First-principles data

r²SCAN run on perovskite GdGaO3 finished: 5d orbital population per Gd atom (occupied states) = 1.2, DOS-weighted average of E − E_VBM over occupied Gd 5d states = -2.28 eV, 4f orbital population per Gd atom (occupied states) = 7.1, DOS-weighted average of E − E_VBM over occupied Gd 4f states = -2.06 eV, 4s orbital population per Ga atom (occupied states) = 0.5, DOS-weighted average of E − E_VBM over occupied Ga 4s states = -5.66 eV